DFT results

TiNbVIr (space group F-43m, No. 216) / GGA-PBEsol / volume of the unit cell: 233.9 Å³ / number of formula units Z: 4
SnSiO4 (space group I-4m2, No. 119) / rigid-ion Morse (force field) / volume of the unit cell: 133.0 Å³ / number of formula units Z: 2 / volume per atom: 11.09 Å³
In2SeS (space group P-6m2, No. 187) / PET-OMat-S+D3(BJ) (machine-learned potential) / volume of the unit cell: 222.2 Å³ / number of atoms in the cell: 8
calcium orthogermanate (Ca2GeO4) (space group Fd-3m, No. 227) / r²SCAN / volume of the unit cell: 723.0 Å³ / number of formula units Z: 8 / volume per atom: 12.91 Å³
S (space group P3121) / r²SCAN / volume of the unit cell: 81.07 Å³ / number of atoms in the cell: 3
Cd3In (space group Pm-3m, No. 221) / PET-OMAD-S (machine-learned potential) / volume of the unit cell (Z = 1): 88.10 Å³
RaN2 (space group C2/c) / GGA-PBEsol / volume of the unit cell (Z = 4): 232.5 Å³
Au2Se (space group Pn-3m, No. 224) / r²SCAN+rVV10 / volume of the unit cell: 167.0 Å³ / number of formula units Z: 2
CuGa3Sb2Te2 (space group P-4m2, No. 115) / rev-vdW-DF2 / volume of the unit cell: 235.3 Å³ / number of atoms in the cell: 8
HfMoWC2 (space group R3m) / MACE-MPA-0 (machine-learned potential) / volume of the unit cell (hexagonal axes): 188.1 Å³ / number of atoms in the cell: 15
Al3Ni2 (space group Immm, No. 71) / HSE (remark: doubtful: it relaxed to a cell whose proportions differ from the given one's by over 8%) / volume of the unit cell (Z = 2): 131.9 Å³ / volume per atom: 13.19 Å³
Zr2Ru3In (space group P4/mmm, No. 123) / r²SCAN / volume of the unit cell: 102.1 Å³ / number of atoms in the cell: 6
TaCoSi (space group Pnma) / GGA-PBEsol / volume of the unit cell: 155.3 Å³ / number of formula units Z: 4 / volume per atom: 12.94 Å³
K2NaCl3 (space group I4/mmm, No. 139) / PET-OMat-S (machine-learned potential) / volume of the unit cell (12 atoms): 356.2 Å³
Zr3Pd4In2 (space group P-3m1, No. 164) / r²SCAN / volume of the unit cell: 165.2 Å³ / number of formula units Z: 1 / volume per atom: 18.35 Å³
Cs2KNaH4 (space group P2/m, No. 10) / r²SCAN / volume of the unit cell (8 atoms): 197.6 Å³
Tl2Pb2S3 (space group C2/m, No. 12) / GGA-PBEsol / volume of the unit cell: 380.9 Å³ / number of atoms in the cell: 14 / volume per atom: 27.21 Å³
La2PtAu (space group Amm2, No. 38) / GGA-PBEsol / volume of the unit cell: 203.5 Å³ / number of formula units Z: 2 / volume per atom: 25.44 Å³
Ge2ZrSnO6 (space group I4mm, No. 107) / GGA-PBEsol / volume of the unit cell: 270.1 Å³ / number of formula units Z: 2
cubic GeTe (space group Fm-3m) / LDA / volume of the unit cell (8 atoms): 204.3 Å³ / volume per atom: 25.54 Å³
La2MgAu4Ge3 (space group P-4m2, No. 115) / r²SCAN / volume of the unit cell (Z = 1): 212.6 Å³
HfZr2GeO8 (space group I-42m, No. 121) / r²SCAN+D3(BJ) / volume of the unit cell (Z = 2): 260.2 Å³ / volume per atom: 10.84 Å³
Zr2AlC (space group Cmcm) / SevenNet-0 (machine-learned potential) / volume of the unit cell: 281.5 Å³ / number of atoms in the cell: 16 / volume per atom: 17.59 Å³
CaSi(BO3)2 (space group Ibam, No. 72) / GGA-PBE / volume of the unit cell: 470.8 Å³ / number of atoms in the cell: 40
titanium tetrafluoride (TiF4) (space group I4/mmm, No. 139) / r²SCAN / volume of the unit cell: 122.3 Å³ / number of atoms in the cell: 10 / volume per atom: 12.23 Å³
BeAl2O4 (space group P63mc) / HSE / volume of the unit cell: 226.2 Å³ / number of atoms in the cell: 28
La3GaO (space group Pm-3m, No. 221) / r²SCAN+SOC / volume of the unit cell: 125.6 Å³ / number of formula units Z: 1
Ti2RhAl (space group P4/mmm, No. 123) / PET-OMat-S (machine-learned potential) / volume of the unit cell: 62.54 Å³ / number of atoms in the cell: 4
fluorite-type PtIn2 / PET-OMat-S (machine-learned potential) / volume of the unit cell (12 atoms): 270.5 Å³
CoNiAl (space group I4mm, No. 107) / SevenNet-l3i5 (machine-learned potential) (remark: doubtful: it relaxed to a cell whose proportions differ from the given one's by over 8%) / volume of the unit cell: 69.48 Å³ / number of atoms in the cell: 6 / volume per atom: 11.58 Å³
AlB5N6 (space group P-62m, No. 189) / PBE+D3(BJ) / volume of the unit cell: 114.0 Å³ / number of atoms in the cell: 12
RhCu5 (space group P4/mmm, No. 123) / HSE / volume of the unit cell (Z = 1): 73.76 Å³